Calculated properties

formula & space group & functional & result \\
\hline
La$_{2}$S$_{3}$ & R$\bar{3}$, no. 148 & r²SCAN+D3(BJ)-ATM+SOC & unit cell volume (hexagonal axes) 936.2 Å³; number of formula units Z 6 \\
ScTe$_{2}$ & Immm, no. 71 & r²SCAN+rVV10 & unit cell volume (Z = 4) 324.0 Å³ \\
natrochalcite-type NaCo₂Mo₂O₁₀H₃ & - & r²SCAN+U & unit-cell volume 405.0 Å³; number of atoms in the cell 36; volume per atom 11.25 Å³ \\
PdCoNi$_{6}$ & Pmm2, no. 25 & MACE-MPA-0 (machine-learned potential) & cell volume (Z = 1) 92.35 Å³ \\
TlCa$_{2}$SbO$_{6}$ & P2$_{1}$/c, no. 14 & r²SCAN+rVV10 & volume of the conventional unit cell 257.6 Å³; number of atoms in the cell 20; volume per atom 12.88 Å³ \\
Mo$_{3}$Nb$_{3}$CN$_{5}$ & P4mm, no. 99 & DFT-r2SCAN & unit cell volume 127.4 Å³; number of atoms in the cell 12 \\
LaRh$_{4}$Ge$_{2}$ & P4$_{2}$/mnm, no. 136 & DFT-r2SCAN & cell volume V 235.2 Å³; number of formula units Z 2; volume per atom 16.80 Å³ \\
TaCr$_{2}$S$_{6}$ & P$\bar{3}$1m, no. 162 & rev-vdW-DF2 & conventional cell volume 164.2 Å³; number of atoms in the cell 9 \\
InAlPAs & P3m1, no. 156 & MACE-MPA-0 (machine-learned potential) & cell volume 99.02 Å³; number of atoms in the cell 4 \\
Ba2Pd4GaSn & P21/m & r²SCAN+rVV10 & unit-cell volume 358.4 Å³; number of atoms in the cell 16; volume per atom 22.40 Å³ \\
Ba$_{2}$AuO$_{2}$Br & R$\bar{3}$m, no. 166 & DFT-PBEsol & volume of the conventional unit cell (hexagonal axes, Z = 3) 471.3 Å³ \\
NbMo$_{2}$C$_{2}$ & R$\bar{3}$m, no. 166 & HISS & cell volume V (hexagonal axes) 174.5 Å³; number of formula units Z 3; volume per atom 11.63 Å³ \\